DFT results

Compound & Symmetry & Method & Remark & Result \\
\hline
Al$_2$InP$_3$ & Imm2 & DFT (PBE) & - & cell volume 271.0 Å³; number of atoms in the cell 12 \\
AgBiMg & P6$_3$mc & mBEEF & - & cell volume 145.1 Å³; number of formula units Z 2 \\
Cd$_4$MgS$_4$Se & I$\bar{4}$ & PET-OMAD-S+D3(BJ) (machine-learned potential) & - & cell volume 483.0 Å³; number of formula units Z 2; volume per atom 24.15 Å³ \\
Ba$_3$CeS$_6$Zr & R$\bar{3}$c & r2SCAN+rVV10 & - & cell volume (hexagonal axes) 1787 Å³; number of formula units Z 6; volume per atom 27.08 Å³ \\
cubic perovskite O$_3$PbSn & Pm$\bar{3}$m & MS2 & - & cell volume (Z = 1) 67.00 Å³ \\
PdTl2 & I4/mcm & r2SCAN meta-GGA & - & cell volume (Z = 4) 270.5 Å³ \\
Na2SrUTe4 & I-4m2 & r2SCAN+rVV10 & - & cell volume (Z = 2) 530.9 Å³; volume per atom 33.18 Å³ \\
AgAs$_2$CuGa$_4$S$_4$ & C222 & DFT-LDA & - & cell volume (Z = 2) 486.8 Å³; volume per atom 20.28 Å³ \\
CdMn$_2$Si & P4/mmm & r2SCAN meta-GGA & doubtful & cell volume 56.84 Å³; number of formula units Z 1; volume per atom 14.21 Å³ \\
Tl3SeO4F & I4/mcm & SevenNet-l3i5 (machine-learned potential) & - & cell volume 716.1 Å³; number of atoms in the cell 36 \\
W & P6/mmm & AM05 & - & cell volume 48.03 Å³; number of atoms in the cell 3 \\
U2Zr & P6/mmm & r2SCAN meta-GGA & - & cell volume (3 atoms) 61.75 Å³; volume per atom 20.58 Å³ \\
ordered Rb0.5Li0.5F & C2/c & DFT (PBEsol) & - & cell volume 496.9 Å³; number of atoms in the cell 32 \\
MoNaNbO$_6$ & Ima2 & r2SCAN+U & - & cell volume (Z = 4) 561.6 Å³ \\
GdSSe & P4/nmm & DFT (PBE) & - & cell volume (Z = 2) 131.7 Å³ \\
YCuTe2 & C2/m & DFT (PBEsol) & - & cell volume 420.6 Å³; number of atoms in the cell 16; volume per atom 26.29 Å³ \\
La2RhGe3 & P6/mmm & r2SCAN meta-GGA & - & cell volume 274.6 Å³; number of atoms in the cell 12 \\
Ba2V2Se2OF2 & I4/mmm & BEEF-vdW & not the ground state & cell volume (18 atoms) 355.3 Å³ \\
Ga3Al2N3As2 & Cm & SevenNet-l3i5 (machine-learned potential) & - & cell volume (Z = 2) 303.0 Å³ \\
beta-Ti3Au & Pm-3n & r2SCAN meta-GGA & - & cell volume 131.7 Å³; number of atoms in the cell 8 \\
Co$_3$V & Pm$\bar{3}$m & PET-OMat-S (machine-learned potential) & - & cell volume (Z = 1) 43.46 Å³ \\
SrLa3Fe4O12 & Pm & r2SCAN+U & - & cell volume (Z = 1) 240.2 Å³ \\
VW & Cmmm & HSE06 hybrid DFT & - & cell volume (Z = 2) 57.86 Å³ \\
AlBaPdZn & R3m & r2SCAN+SOC & - & cell volume (hexagonal axes) 298.4 Å³; number of formula units Z 3 \\
Cs2KLa3Te6 & C2/m & r2SCAN meta-GGA & - & cell volume 1024 Å³; number of atoms in the cell 24 \\
Ca$_3$S$_4$Sb$_2$Te$_2$ & R$\bar{3}$m & rVV10 & - & cell volume (hexagonal axes, 33 atoms) 888.9 Å³; volume per atom 26.94 Å³ \\
RbB4N4 & P-6m2 & r2SCAN+rVV10 & - & cell volume (9 atoms) 162.5 Å³ \\
AgSnInSe3 & Cmcm & DFT (PBEsol) & - & cell volume 579.1 Å³; number of formula units Z 4 \\
C$_{26}$H$_{42}$N$_4$ & P$\bar{1}$ & r2SCAN+rVV10 & - & cell volume 553.0 Å³; number of atoms in the cell 72 \\
β-NaFeO2-type MgN$_2$Si & - & r2SCAN meta-GGA & - & cell volume 169.1 Å³; number of formula units Z 4; volume per atom 10.57 Å³ \\
CuInTe2 & I-42d & HSE06 hybrid DFT & - & cell volume 489.3 Å³; number of formula units Z 4 \\
O$_3$RuSr & C222$_1$ & r2SCAN meta-GGA & - & cell volume 506.4 Å³; number of formula units Z 8 \\